Simulation summary

Rb2ThBr6 [I4/m] was studied in r2SCAN+rVV10, where its net magnetic moment equals 0.00 μB/formula unit. NpCuS2 [P21/c] was studied in PBE0-1/3, where its net magnetic moment equals 4.0 μB/formula unit. Within PBE+U, Gd3Zn2Si3 [Cmcm] (remark: another spin order may be lower) is found to have a net magnetic moment of 22.68 μB/formula unit. Within DFT-r2SCAN, orthorhombic SrCaCd2O4 [Cmmm] is found to have a net magnetic moment of 0.00 μB/formula unit. Within WC, orthorhombic HfNbTi2O8 [Cmm2] (remark: another spin order may be lower) is found to have a net magnetic moment of 0.55 μB/formula unit. Within DFT-r2SCAN, rhombohedral V5Co8 [R-3m] is found to have a net magnetic moment of 9.76 μB/formula unit. triclinic MnPtO4 [P-1] was studied in DFT-HSE06, where its net magnetic moment equals 0.00 μB/formula unit. B2 LuIr was studied in HSEsol, where its net magnetic moment equals 0.00 μB/formula unit. Within DFT-PBEsol, tetragonal Sr2Ag2NiO2Se2 [I4/mmm] (remark: other calculations of this phase find no net moment) is found to have a net magnetic moment of 0.70 μB/formula unit. Within DFT-r2SCAN, triclinic Zr7TcO16 [P1] is found to have a net magnetic moment of 0.00 μB/formula unit. Within DFT (LDA), orthorhombic Co4SiGe [Pmn21] is found to have a net magnetic moment of 0.95 μB/formula unit. tetragonal Ba2FeSnO6 [P4/mmm] was studied in r2SCAN+U, where its net magnetic moment equals 4.0 μB/formula unit.